When Pt$_{6}$Cu$_{5}$As (C2/m, No. 12) is calculated with r²SCAN, the total magnetic moment per formula unit is 0.00 μB.
We ran r²SCAN on Na$_{2}$CrO$_{4}$ (sodium chromate) (Cmcm, No. 63) and found that its total magnetic moment per formula unit is 0.00 μB.
We ran r²SCAN on Sr$_{2}$Ga$_{3}$Sn (P6/mmm, No. 191) and found that its total magnetic moment per formula unit is 0.00 μB.
When BaCaCu$_{8}$ (P6/mmm, No. 191) is calculated with r²SCAN, the total magnetic moment per formula unit is 0.00 μB.
We ran AM05 on ZrCr$_{4}$N$_{5}$ (R$\bar{3}$m, No. 166) (remark: other calculations of this phase find no net moment) and found that its total magnetic moment per formula unit is 9.82 μB.
We ran r²SCAN+D4 on GaAlIr$_{2}$Te$_{8}$ (Cm, No. 8) and found that its total magnetic moment per formula unit is 0.00 μB.
When CaAg$_{2}$CuF$_{6}$ (P2$_{1}$/c, No. 14) is calculated with r²SCAN, the total magnetic moment per formula unit is 1.0 μB.
We ran r²SCAN on NbVB4 (P6/mmm) and found that its total magnetic moment per formula unit is 0.00 μB.